DFT results

At the DFT (r2SCAN) level, the Cr-Co-Al compound CrCoAl₁₂ (#38) shows a hydrostatic bulk modulus of 107 GPa.
At the MS2 level, PbMg₂SeTe₂ (#156) (remark: doubtful: it includes the strain energy of another functional's geometry) shows a formation energy of -0.73 eV/atom.
At the r2SCAN+rVV10 level, P-62m TaN(10-11) on Pbca HfO2(010) shows a shortest distance across of 2.00 Å and an interface dipole of 0.52 eV.
At the DFT (r2SCAN) level, bismuth titanium oxide (BiTi₈O₇) (#65) shows a states at Fermi level with spin-orbit coupling of 0.45 per eV per atom.
At the DFT (r2SCAN) level, Mg2PaNpO8 (Cmmm) shows an energy above hull of 58 meV/atom, a cohesive energy of 6.16 eV/atom, a density of 7.02 g/cm³ and a formation energy with spin-orbit coupling of -3.124 eV/atom.
At the DFT (PBEsol) level, the Ba-Au-Ni-Sn compound BaAuNiSn₂ (#129) shows an elastic constant C44 of 26.55 GPa, a Poisson's ratio (Hill average) of 0.334, a longitudinal speed of sound in a polycrystal of 3.543 km/s, a transverse speed of sound in a polycrystal of 1.768 km/s and an elastic Debye temperature of 207.4 K.
At the HSE06 with spin-orbit coupling where it matters, averaged at 300 K, over all directions level, Ag2ZnGeSeS3 (Cm) shows a mean hole mass in HSE06 of 0.77 mₑ.
According to r2SCAN+rVV10, Sc₂GeS₅ (#59) has a magnetic moment of 0.00 μB/atom.